Computed values

- Cu$_4$HoIn (space group F$\bar{4}$3m, cubic): DFT-r2SCAN electrons per atom (filled shells, In 5p) 2.8, band centre from the Fermi level (filled shells, In 5p) -2.87 eV
- BNi$_4$Yb (space group P6/mmm, hexagonal): DFT-r2SCAN formation energy -0.39 eV/atom
- orthorhombic AgInSe$_2$: r2SCAN + spin-orbit coupling (remark: The undoped crystal's own electrons and holes change the coefficient by 10 μV/K or more up to 10¹⁸ per cm³ at 600 K and up to 10¹⁹ at 900 K, and the second set's often at heavier doping and lower temperature too. Those values, of which some even have their sign reversed, hang on the gap, and on giving electrons and holes the same relaxation time. r2SCAN usually makes a gap too narrow. HSE06 gives these bands a gap of 0.99 eV) undoped conductivity over relaxation time (c, 300 K) 0.00011 ×10¹⁸ per Ω m s, undoped conductivity over relaxation time (c, 600 K) 0.036 ×10¹⁸ per Ω m s, undoped conductivity over relaxation time (c, 900 K) 0.31 ×10¹⁸ per Ω m s
- Pt$_3$Ru$_3$W$_2$ (space group P$\bar{6}$m2, hexagonal): SOGGA formation energy -0.20 eV/atom
- AgAs6 (space group R-3): DFT-r2SCAN volume 22.3 Å³/atom
- Ag$_5$Ga$_2$In (space group Immm, orthorhombic): DFT-r2SCAN nearest neighbours (Ag–Ga) 2.65 Å, nearest neighbours (In–In) 2.97 Å
- Ru$_3$Ta (space group Imm2, orthorhombic): DFT-r2SCAN elastic constant (C11) 467 GPa, elastic constant (C12) 174 GPa, elastic constant (C13) 216 GPa, elastic constant (C22) 552 GPa, elastic constant (C23) 191 GPa, elastic constant (C33) 494 GPa
- CaFNaO$_{10}$Si$_4$Sr(120) slab (space group P$\bar{1}$, triclinic): DFT-r2SCAN surface energy 1.03 J/m2
- Cu$_2$InTm (space group Fm$\bar{3}$m, cubic): DFT-r2SCAN interband ε2 (3 eV) 14, interband ε2 (5 eV) 9.0
- CrW2Te2Se4 (space group Pc): r2SCAN+rVV10 states at Fermi level with spin-orbit coupling 0.06 per eV per atom
- SSe$_2$Zn$_3$ (space group Imm2, orthorhombic), lithium replacing zinc (Li$_{Zn}$): the study of a defect in DD-RSH-CAM (in r2SCAN+rVV10's lattice) defect's donor level by DD-RSH-CAM, below the conduction-band bottom 3.01 eV, defect's acceptor level by DD-RSH-CAM, above the valence-band top 0.31 eV, defect's deepest level by DD-RSH-CAM, from the nearer band edge 0.31 eV
- zircon-type O$_4$VY, oxygen interstitial (O$_{i}$), in the growth limit that most favours this defect: r2SCAN with HSE06 band edges formation energy with Fermi level at valence band top (charge +2) 1.37 eV, formation energy with Fermi level at valence band top (charge +1) 1.41 eV, formation energy with Fermi level at valence band top (charge 0) 2.48 eV, formation energy with Fermi level at valence band top (charge -1) 5.88 eV, formation energy with Fermi level at valence band top (charge -2) 9.03 eV